DFT results

formula & symmetry & functional & unit cell volume (20 atoms) [Å³] \\
\hline
TiSnS$_3$ & Pnma & r2SCAN+rVV10 & 400.0 \\